ScAuGa in P-6m2, Cd substituting for Ga, 1 in 12 by r²SCAN → density of states within about 0.4 eV of the Fermi energy 0.441 states/eV per atom
Cr2B3 in Cmcm by MS-B86bl → density of states within about 0.4 eV of the Fermi energy 0.567 states/eV per atom
Hf2RuAl3 in P63/mmc, +3.6% uniaxial strain along [11-20], other dimensions held by LDA → density of states within about 0.4 eV of the Fermi energy 0.800 states/eV per atom
AgAlZr₂ in P4/mmm, No. 123, substitutional zinc impurity at the aluminum site, substituted fraction x = 1/8 by HISS → density of states within about 0.4 eV of the Fermi energy 0.629 states/eV per atom
Co₃SiU₂ in P6₃/mmc, No. 194 by LDA → density of states within about 0.4 eV of the Fermi energy 1.534 states/eV per atom, largest local spin magnetic moment μ_spin 0.000 Bohr magnetons
Co₃Fe₅ in P4/mmm, No. 123, neutral cobalt vacancy (site 1 of 2), supercell of 32 atoms by r²SCAN+rVV10 → density of states within about 0.4 eV of the Fermi energy 0.371 states/eV per atom, spin polarization near EF -30.20 %, net spin magnetization integrated over the cell 75.23 Bohr magnetons, largest local spin magnetic moment μ_spin 3.043 Bohr magnetons
La3N2S in P-3m1, neutral C interstitial, 24-atom cell by HSE06 → density of states within about 0.4 eV of the Fermi energy 0.180 states/eV per atom
P₄PdSn₃ in Pc, No. 7 by PBEsol → density of states within about 0.4 eV of the Fermi energy 0.280 states/eV per atom, energy per atom referenced to the I4̄2m atomic arrangement 37.96 meV per atom
SrMgRh4 in F-43m, Cu substituting for Rh, 25% Cu by HSE06 → density of states within about 0.4 eV of the Fermi energy 0.643 states/eV per atom
C₁₀H₆Cl₂AuI₄N₂ in P1̄, No. 2 by r²SCAN (remark: doubtful: the average over energy may be far from the value at the Fermi level itself, and can even change the other way) → density of states within about 0.4 eV of the Fermi energy 0.112 states/eV per atom
SrIr2GaSn in Cmme by HSE12 → density of states within about 0.4 eV of the Fermi energy 0.306 states/eV per atom
CoPt₂ in Immm, No. 71, ↑↑↓↓ by AM05 → density of states within about 0.4 eV of the Fermi energy 1.428 states/eV per atom, largest local spin magnetic moment μ_spin 1.908 Bohr magnetons